Simulation summary

PET-OMat-S (machine-learned potential) run on AsClSr2 (space group R-3m) finished: unit cell volume (hexagonal axes, Z = 3) = 384.6 Å³, volume per atom = 32.05 Å³
PET-MAD-S 1.6 (machine-learned potential) run on In2STe (space group Pmn2_1) (remark: doubtful: it relaxed to a cell whose proportions differ from the given one's by over 8%) finished: volume of the conventional unit cell = 235.0 Å³, number of formula units Z = 2
r²SCAN+rVV10 run on BaSrTe3Zn (space group Pnma) finished: cell volume = 818.6 Å³, number of formula units Z = 4, volume per atom = 34.11 Å³
r2SCAN run on SmBi2O4Cl (space group P4/mmm) finished: unit cell volume (Z = 1) = 137.5 Å³
r²SCAN+U+rVV10 run on FeO6RhS (space group P-1) finished: unit-cell volume (Z = 2) = 196.2 Å³
r2SCAN run on Ag2F2SeSr2Te (space group P4mm) finished: volume of the conventional unit cell (8 atoms) = 171.6 Å³, volume per atom = 21.45 Å³
PBE run on Pb2SSe (space group R-3m) finished: unit cell volume (hexagonal axes, 12 atoms) = 342.4 Å³
SevenNet-l3i5 (machine-learned potential) run on Hf4N5Sc (space group I4/m) finished: volume of the conventional unit cell (20 atoms) = 232.7 Å³
revPBE+D3 run on Mo5Ge3 (space group P63/mcm) finished: cell volume = 236.0 Å³, number of formula units Z = 2
r²SCAN+D3(BJ) run on 4H(a)-Se2Ta finished: unit cell volume (Z = 4) = 265.0 Å³
r²SCAN+D4 run on 15R-ZnS (space group R3m) finished: cell volume (hexagonal axes) = 580.9 Å³, number of atoms in the cell = 30, volume per atom = 19.36 Å³
PBEsol run on Fe3Co3O8 (space group R-3m) finished: conventional cell volume (hexagonal axes, Z = 3) = 401.8 Å³
r²SCAN+rVV10 run on Bi2S4Sn3Te2 (space group R-3m) finished: conventional cell volume (hexagonal axes) = 912.4 Å³, number of atoms in the cell = 33
PET-MAD-S 1.6 (machine-learned potential) run on AtO6RhSr (space group P312) finished: conventional cell volume = 134.6 Å³, number of atoms in the cell = 9
r2SCAN run on C9Cl6Hf4KSc8 (space group C2/m) finished: unit cell volume = 947.5 Å³, number of formula units Z = 2
r2SCAN run on La2CoCuO6 (space group R-3) finished: cell volume V (hexagonal axes, 30 atoms) = 343.7 Å³